Computed values

1. monoclinic Fe₂Ni₃Ir₂ (space group C2/m): r2SCAN nearest neighbours (Fe–Ni) 2.44 Å, nearest neighbours (Ni–Ir) 2.55 Å
2. hexagonal titanium(IV) selenide (space group P6₃mc): r²SCAN+rVV10 nearest neighbours (Ti–Se) 2.55 Å
3. rhombohedral Na₃In₃RhO₈ (space group R-3m): r2SCAN nearest neighbours (Rh–O) 2.02 Å, nearest neighbours (In–O) 2.18 Å, nearest neighbours (Na–O) 2.42 Å
4. tetragonal Ba₂MgAg₃Zn₄ (space group P-4m2): r2SCAN nearest neighbours (Ag–Zn) 2.67 Å, nearest neighbours (Mg–Zn) 2.78 Å, nearest neighbours (Ba–Ag) 3.47 Å